Computed values

| crystal | space group | case | functional | remark | result |
|---|---|---|---|---|---|
| zinc-blende InP | - | Cd(In)–Va(P) complex | r²SCAN | - | association energy for Cd(In)¹⁻ + Va(P)³⁺ -> (Cd(In)–Va(P))²⁺ (> 0 is attractive) 1.22 eV; association energy for Cd(In)¹⁻ + Va(P)¹⁺ -> (Cd(In)–Va(P))⁰ (> 0 is attractive) 0.76 eV |
| HfZrO₄ | Pc | Al(Zr)–Sr(Hf) complex, ordered alloy phase | HSE | the host may rearrange around Al_Zr–Sr_Hf(0) | association energy for neutral defects (> 0 is attractive) 1.46 eV |
| InGaZnO4 | P2/m | Al on Ga's site next to N on O's site, an ordered alloy | PBE0 | the host may rearrange around N_O(+2) | association energy for Al(Ga)⁰ + N(O)²⁺ -> (Al(Ga)–N(O))²⁺ (> 0 is attractive) 0.35 eV |
| alpha-Al₂O₃ | R3̄c | Mg(Al)–Cuᵢ complex | HSE | Mg_Al–Cu_i(+2) can rearrange into a lower defect; Mg_Al–Cu_i can rearrange into a lower defect | association energy for Mg(Al)¹⁻ + Cuᵢ³⁺ -> (Mg(Al)–Cuᵢ)²⁺ (> 0 is attractive) 1.58 eV |
| monoclinic ZrO2 | P21/c | Hf on Zr's site next to Mg on Zr's site | HSE | - | association energy for Fermi level in the middle of the gap (> 0 is attractive) 0.03 eV; association energy for Fermi level at the conduction band minimum (> 0 is attractive) 0.03 eV; association energy for neutral defects (> 0 is attractive) 0.00 eV |
| β-Ga₂O₃ | C2/m | C(O)–S(O) complex | HSE | the host may rearrange around C_O(+2) | association energy for C(O)²⁺ + S(O)⁰ -> (C(O)–S(O))²⁺ (> 0 is attractive) 0.57 eV |
| cubic Sc2O3 | Ia-3 | vacancy of Sc next to interstitial H | HSE | the host may rearrange around v_Sc–H_i(+1) | association energy for Va(Sc)⁰ + Hᵢ¹⁺ -> (Va(Sc)–Hᵢ)¹⁺ (> 0 is attractive) 1.13 eV |
| hafnon (HfSiO₄) | - | Ti(Hf)–Va(Hf) complex | HSE | - | association energy for neutral defects (> 0 is attractive) 0.69 eV |